Compound	Space group	Case	Method	Remark	Result
Y12Fe5C15	P-62m	-	r2SCAN meta-GGA	-	states at the Fermi level per eV per atom of its element (Y 4d) 0.38; states at the Fermi level per eV per atom of its element (Fe 3d) 0.30; states at the Fermi level per eV per atom of its element (C 2p) 0.11
C6H4N4O2Zn	P212121, No. 19	-	HSE06 hybrid DFT	-	theoretical band gap 4.29 eV
Cs2CuPuBr6	C2/m	-	r²SCAN+U	-	magnetisation 0.16 T
TaTe4(100) [P4/mcc]/PtO2(100) [Pnnm] junction	-	-	r²SCAN+rVV10	-	shortest distance across 2.06 Å; interface dipole -1.93 eV
Zn2AsN3	Cmc21	-	vdW-DF3-opt1	-	mean electron mass 0.16 electron masses
Ba2Pd6AlP	R-3m	-	r2SCAN meta-GGA	-	permittivity at 633 nm (ε1) 2.9; permittivity at 633 nm (ε2) 16
Ta5W11	Pm, No. 6	-	r2SCAN meta-GGA	-	shear modulus 123 GPa; Young's modulus 322 GPa
Rb3LiNp3Se8	R-3m, No. 166	-	r²SCAN+rVV10	-	energy above hull 54 meV/atom; cohesive energy 4.26 eV/atom; density 5.59 g/cm³; formation energy with spin-orbit coupling -1.555 eV/atom
C14H14ClN3O	P-1, No. 2	-	r²SCAN+rVV10	-	quadrupole coupling size (Cl) 8.07 MHz; highest NQR line (Cl) 4.34 MHz
Y4FeAs4O	Cm, No. 8	-	r²SCAN+rVV10	-	volume 21.2 Å³ per atom
Pt2ZrGa	Cmcm, No. 63	-	r2SCAN meta-GGA	-	states at the Fermi level 0.26 per eV per atom
cubic RbBH4	F-43m	-	r²SCANh	-	theoretical band gap 7.21 eV
CaLaCuSe3	Cmcm, No. 63	-	r²SCAN+rVV10	-	mean Bader charge (Ca) 1.53 e; mean Bader charge (La) 1.80 e; mean Bader charge (Cu) 0.26 e; mean Bader charge (Se) -1.20 e
Sc3Zr3Al2	Pmmm, No. 47	-	r2SCAN meta-GGA	-	energy of formation -0.27 eV per atom
Rb2LaInTe4	P2/m, No. 10	-	DFT (PBEsol)	-	bulk modulus 27 GPa
Ni4PdPt3	P4mm, No. 99	-	r2SCAN meta-GGA	-	site moments (Pd) 0.26 μB
ScNiCuSn	F-43m, No. 216	-	r2SCAN meta-GGA	-	unscreened plasma energy of free electrons 3.80 eV; lowest plasmon 14.30 eV; sunlight absorbed by an opaque piece 49 %; daylight through a 10 nm film 28 %; mean interband ε2 from 800 to 2500 nm 23
VFeZn	I4mm	-	r2SCAN meta-GGA	-	permittivity at 633 nm (ε1) 7.9; permittivity at 633 nm (ε2) 27
Na2AgCaBr5	Cmc21, No. 36	-	r²SCAN+rVV10	-	field gradient Vzz (Ag) -5.44 ×10²¹ V/m²; field gradient's asymmetry (Ag) 0.34; field gradient Vzz (Ca) -0.38 ×10²¹ V/m²; field gradient's asymmetry (Ca) 0.58; quadrupole coupling size (Ca) 0.374 MHz; highest NQR line (Ca) 0.077 MHz
LaPd4Cu	Cmmm	-	r2SCAN meta-GGA	-	interband ε2 (3 eV) 12; interband ε2 (5 eV) 7.6
Ag6AuSb	P4/mmm, No. 123	-	r2SCAN meta-GGA	-	interband ε2 (3 eV) 7.4; interband ε2 (5 eV) 3.9
Cu9SbAs2S12	I-42m, No. 121	-	r2SCAN meta-GGA	-	plasma frequency 0.53 eV; rms Fermi velocity 1.89 ×10⁵ m/s; resistivity times mean free path 356 ×10⁻¹⁶ Ω m²; lowest plasma frequency 0.46 eV; highest plasma frequency 0.56 eV; resistivity times mean free path along best axis 328 ×10⁻¹⁶ Ω m²
RbNa2Bi	Fm-3m	-	DFT (PBEsol)	-	lattice constant a 7.967 Å; density 4.472 g/cm³; mean distance to the nearest neighbour 3.450 Å; shortest distance from Bi to another atom 3.450 Å
CsHgCo2Br8	R-3, No. 148	-	r²SCAN+U+rVV10	-	states at Fermi level with spin-orbit coupling 0.95 per eV per atom
BaGeAs2O8	C2/m, No. 12	-	HSE06 hybrid DFT	doubtful: two programs disagree under PBEsol	mean distance to the nearest neighbour 1.780 Å; shortest distance from As to its first shell of neighbours 1.655 Å; longest distance from As to its first shell of neighbours 1.704 Å
SrVTeO6	P-31c	-	r2SCAN meta-GGA	-	largest spin moment within a sphere 0.77 μB
WRu5Si4	P4/mmm, No. 123	-	r2SCAN meta-GGA	-	states at the Fermi level 0.25 per eV per atom
K2CaCeTe4	P2/m, No. 10	-	r²SCAN+rVV10	-	nearest neighbours (Ce–Te) 3.06 Å; nearest neighbours (Ca–Te) 3.18 Å; nearest neighbours (K–Te) 3.45 Å
YGa3	R-3m, No. 166	-	r2SCAN meta-GGA	-	resistivity times mean free path along worst axis 28.1 ×10⁻¹⁶ Ω m²
Sr3ZnIrO6	C2/c, No. 15	-	r2SCAN meta-GGA	-	electron density of states mass 4.5 m_e; effective density of conduction states at 300 K 2.4e+20 per cm³; distance to the next conduction band of its spin 0.01 eV; distance to the conduction bottom of the other spin 2.25 eV; hole mass 2.5 m_e; hole density of states mass 1.9 m_e
Ga3O3(PO4)	R3m, No. 160	oxygen-site vacancy, site 9b at 0.23 0.77 0.2	r²SCAN with HSE06 band edges	further charges may be stable	transition level above valence band (+2/0) 3.12 eV; transition level below conduction band (+2/0) 2.31 eV
Hg4SnSe2Te3	Imm2, No. 44	-	r2SCAN meta-GGA	-	density 8.947 g/cm³; mean distance to the nearest neighbour 2.921 Å; lattice constant a 4.257 Å; lattice constant b 5.913 Å; lattice constant c 21.55 Å; mean distance from the Hg site to its 6 nearest neighbours 3.019 Å